Crystal; Space group; System; Method; Remark; S (600 K, doping 1e+18 cm⁻³) [μV K⁻¹]; S (600 K, doping 1e+19 cm⁻³) [μV K⁻¹]; S (600 K, doping 1e+20 cm⁻³) [μV K⁻¹]; S (600 K, doping 1e+21 cm⁻³) [μV K⁻¹]
silver tin fluoride Ag2SnF6; P42/mnm; holes; r²SCAN with spin–orbit coupling; "The undoped crystal's own electrons and holes change the coefficient by 10 μV/K or more up to 10¹⁸ per cm³ at 900 K, and the second set's often at heavier doping and lower temperature too. Those values hang on the gap, and on giving electrons and holes the same relaxation time. r2SCAN usually makes a gap too narrow. HSE06 gives these bands a gap of 3.17 eV; The holes are so heavy that they may hop rather than move in bands, which the calculation assumes"; 840; 641; 443; 243
KBiO2; C2/c; holes; HSE06 with spin–orbit coupling; -; 676; 479; 285; 122
Ag2HgSnTe2S2; C2; holes; r²SCAN with spin–orbit coupling; The undoped crystal's own electrons and holes change the coefficient by 10 μV/K or more up to 10¹⁸ per cm³ at 300 K, up to 10¹⁹ at 600 K and up to 10²⁰ at 900 K, and the second set's often at heavier doping and lower temperature too. Those values, of which some even have their sign reversed, hang on the gap, and on giving electrons and holes the same relaxation time. r2SCAN usually makes a gap too narrow. HSE06 gives these bands a gap of 0.58 eV; -95; 248; 255; 117
C4H9NaO7; P-1; electrons; HSE06 with spin–orbit coupling; -; -705; -507; -308; -109